Hf(O2)(SO4) (space group Pnma) by r2SCAN → S NQCC (absolute value) 0.744 MHz, highest ν_NQR(S) 0.409 MHz
tetragonal strontium copper gold silicide Sr2CuAu4Si3 (space group P-4m2, No. 115) by r2SCAN → Cu NQCC (absolute value) 18.5 MHz, highest ν_NQR(Cu) 9.24 MHz
tetragonal barium ruthenium iridium silicide Ba2RuIrSi2 (space group P-4m2, No. 115) by r2SCAN+rVV10 → Ru NQCC (absolute value) 73.5 MHz, highest ν_NQR(Ru) 22.0 MHz, electric field gradient (EFG) V_zz at silicon nuclei 0.84 ×10²¹ V/m², (V_xx − V_yy)/V_zz at the Si site 0.70
hexagonal Sc-Hf-Ga compound Sc5HfGa3 (space group P63/mcm, No. 193) by r2SCAN → Ga NQCC (absolute value) 9.85 MHz, highest ν_NQR(Ga) 4.97 MHz
CaIrVO6 (space group C2/c) by r2SCAN → V NQCC (absolute value) 4.92 MHz, highest ν_NQR(V) 0.995 MHz
monoclinic sodium zinc oxide Na2Zn2O3 (space group P21/c, No. 14) by r2SCAN → Zn NQCC (absolute value) 15.5 MHz, highest ν_NQR(Zn) 4.53 MHz
tetragonal DyRuAsO (space group P4/nmm, No. 129) by r2SCAN → As NQCC (absolute value) 49.0 MHz, highest ν_NQR(As) 24.5 MHz, electric field gradient (EFG) V_zz at oxygen nuclei -0.08 ×10²¹ V/m², (V_xx − V_yy)/V_zz at the O site 0.00, O NQCC (absolute value) 0.052 MHz, highest ν_NQR(O) 0.016 MHz
YbOCl (space group R-3m) by r2SCAN+rVV10 → Cl NQCC (absolute value) 4.02 MHz, highest ν_NQR(Cl) 2.01 MHz
V6CoAu (space group Pm-3) by r2SCAN → Co NQCC (absolute value) 7.23 MHz, highest ν_NQR(Co) 1.55 MHz
CsRb4CuSb2 (space group R-3m) by r2SCAN+rVV10 → Cu NQCC (absolute value) 43.6 MHz, highest ν_NQR(Cu) 21.8 MHz, electric field gradient (EFG) V_zz at antimony nuclei 0.58 ×10²¹ V/m², (V_xx − V_yy)/V_zz at the Sb site 0.00, Sb NQCC (absolute value) 7.68 MHz, highest ν_NQR(Sb) 2.30 MHz
hexagonal Pu-Pd-Ga compound PuPdGa (space group P63/mmc, No. 194) by r2SCAN → Ga NQCC (absolute value) 51.8 MHz, highest ν_NQR(Ga) 25.9 MHz
BaAuZn (space group P-6m2) by r2SCAN → Zn NQCC (absolute value) 22.2 MHz, highest ν_NQR(Zn) 6.66 MHz
hexagonal Ca-Pd-Al compound CaPd2Al (space group P63/mmc, No. 194) by r2SCAN → Pd NQCC (absolute value) 49.6 MHz, highest ν_NQR(Pd) 14.9 MHz, electric field gradient (EFG) V_zz at aluminum nuclei 3.44 ×10²¹ V/m², (V_xx − V_yy)/V_zz at the Al site 0.00, Al NQCC (absolute value) 12.2 MHz, highest ν_NQR(Al) 3.65 MHz
monoclinic barium magnesium indium arsenide Ba2MgIn2As4 (space group C2/m, No. 12) by r2SCAN+rVV10 → Mg NQCC (absolute value) 13.9 MHz, highest ν_NQR(Mg) 4.18 MHz, electric field gradient (EFG) V_zz at indium nuclei 10.6 ×10²¹ V/m², (V_xx − V_yy)/V_zz at the In site 0.87, In NQCC (absolute value) 197 MHz, highest ν_NQR(In) 30.7 MHz
tetragonal lanthanum bismuth antimonide La5Bi4Sb (space group I4/m, No. 87) by r2SCAN+rVV10 → Sb NQCC (absolute value) 10.5 MHz, highest ν_NQR(Sb) 3.16 MHz
orthorhombic barium strontium magnesium selenide BaSrMgSe3 (space group Pnma, No. 62) by r2SCAN+rVV10 → Sr NQCC (absolute value) 15.1 MHz, highest ν_NQR(Sr) 2.47 MHz, electric field gradient (EFG) V_zz at magnesium nuclei -0.101 ×10²¹ V/m², (V_xx − V_yy)/V_zz at the Mg site 0.16, Mg NQCC (absolute value) 0.484 MHz, highest ν_NQR(Mg) 0.144 MHz